At the PET-OMat-S (machine-learned potential) level, tetragonal MgNiCo2N (P4/mmm) shows a lowest optical-branch frequency at the BZ center (negative for an imaginary mode) of 158.2 cm⁻¹.